* Pt-Ni-Cu compound PtNi<sub>2</sub>Cu<sub>3</sub> (space group P-6m2, #187): PBEsol+SOC D(E) averaged from about 0.2 eV below to about 0.2 eV above E<sub>F</sub> 0.781 states/eV per atom
* Ge1 Hf1 Si3 Ti1 (space group C2, #5): HISS D(E) averaged from about 0.2 eV below to about 0.2 eV above E<sub>F</sub> 0.259 states/eV per atom